[BEEF-vdW] trigonal Ti3SSe3Te2 in P3m1: unit cell volume (Z = 1) = 224.1 Å³